Simulation summary

ScInGa2O6 (space group R3) (pressure: 6 GPa) was studied in DFT (PBEsol) (remark: doubtful), where its hole eff. mass (directional harmonic avg.) equals 2.872 m₀.
Within PBE+D3(BJ), a sheet of HfSnS2Se2 (space group P2/m) (2 layers) is found to have an energy of cleavage of 0.4 J m⁻².
AlWCAs (space group P3m1) was studied in LAK, where its electronic density of states near the Fermi level (within about 0.2 eV) equals 0.555 states/eV per atom and its mean Fermi speed equals 6.112 10⁵ m/s.
Ba2VO4 (space group I4/mmm) (u: 7.0, double counting: following, kelvin: 600) was studied in PBEsol+DMFT at 600 K with U = 7 eV, paramagnetic, where its Eg (DMFT, paramagnetic) equals 0.4 eV, its maximum persistent local magnetic moment along one axis in the paramagnetic state (DMFT) equals 1.0 Bohr magnetons and its maximum instantaneous local moment along a single axis (DMFT) equals 1.55 Bohr magnetons.
YSiB3O8 (space group P212121) was studied in r2SCAN meta-GGA, where its position of the strongest infrared absorption line in the range 770 to 1250 cm⁻¹ equals 938 cm^-1, its intensity of the strongest IR band in the 770–1250 cm⁻¹ region relative to the total IR intensity at all frequencies equals 9 %, its integrated intensity of the strongest infrared band in the 770–1250 cm⁻¹ region equals 1159 km/mol per formula unit and its ΣI_IR/V (770–1250 cm⁻¹) equals 64.79 km/mol per Å³.
Na2MgSiO4 (space group Pc) was studied in r2SCAN meta-GGA, where its total magnetic moment per atom equals 0.0 μB/atom.
Ba2BiF (space group P4/nmm) was studied in r2SCAN meta-GGA, where its ρ equals 6.19 g cm⁻³, its formation energy with respect to competing phases equals 14 meV per atom and its energy of cohesion equals 4.12 eV atom⁻¹.
Within r2SCAN+rVV10, Sr2Y4As3 (space group P-3m1) is found to have a ρ of 4.31 g cm⁻³ and an energy of cohesion of 4.54 eV atom⁻¹.